Q: What does PBEsol+DMFT give for Y3Ru2In (P4/mmm) (-1% biaxial strain in the (110) plane)?
A: The Sommerfeld coefficient γ is 7.794 mJ/(mol K²).

Q: What does r²SCAN give for Ba3Ta5O15 (P4/mbm)?
A: The energy above the convex hull is 0.0 meV atom⁻¹, the cohesive energy is 7.11 eV per atom, the density of states at the Fermi energy is 0.10 per eV per atom, the γ_bare is 5.8 mJ/(mol K²), the crystal density is 8.13 g/cm^3 and the ΔH_f (incl. SOC) is -3.264 eV per atom.

Task: estimate the r²SCAN+rVV10, harmonic result for Mo2O8Sn (C2).
Answer: first phonon band gap edge ratio from r2SCAN (upper/lower, 1 when there is no gap) 1.02, zero-point energy E_ZP from r2SCAN phonons 73.8 meV atom⁻¹ and phonon entropy at 298 K calculated with r2SCAN 211 J/(mol K)

Q: What does PBEsol+DMFT give for BNi6Ti2 (Fm-3m)?
A: The Sommerfeld coefficient γ is 37.908 mJ/(mol K²).